Computed values

When trigonal SnO₂ (P3₁21) is calculated with MACE-MPA-0+D3(BJ) (machine-learned potential), the unit cell volume (9 atoms) is 142.3 Å³.

When monoclinic Ti₂PtNiSi₄ (Pm) is calculated with DFT-PBE, the unit cell volume is 119.1 Å³, the number of formula units Z is 1 and the volume per atom is 14.88 Å³.